crystal, case, theory, remark, migration energy Em parallel to [0 1 0] [eV]
ordered crystalline InGaZnO4, "migration of the Mg interstitial, doubly positive", RPA+ on HSE06's orbitals, this method missed its lab check, 0.84